Computed values

| crystal | space group | case | method | result |
|---|---|---|---|---|
| cubic Cr4InNiS8 | F-43m, No. 216 | T = 300 K | r2SCAN | cubic anharmonic force as a percentage of the harmonic force at classical thermal displacements 17; 100 × τ_4ph⁻¹/τ_total⁻¹ for heat-carrying modes 7; tunnelling contribution as a percentage of thermal conductivity 2 |
| X1-holmium oxyorthosilicate | - | T = 300 K | r2SCAN | cubic anharmonic force as a percentage of the harmonic force at classical thermal displacements 13; 100 × τ_4ph⁻¹/τ_total⁻¹ for heat-carrying modes 9; tunnelling contribution as a percentage of thermal conductivity 18 |
| EuHCl | P4/nmm | at 300 K | r2SCAN | cubic anharmonic force as a percentage of the harmonic force at classical thermal displacements 20; 100 × τ_4ph⁻¹/τ_total⁻¹ for heat-carrying modes 7; tunnelling contribution as a percentage of thermal conductivity 2 |
| cubic ordered In0.125Ga0.875As | F-43m, No. 216 | T = 600 K | r2SCAN | cubic anharmonic force as a percentage of the harmonic force at classical thermal displacements 23; 100 × τ_4ph⁻¹/τ_total⁻¹ for heat-carrying modes 17 |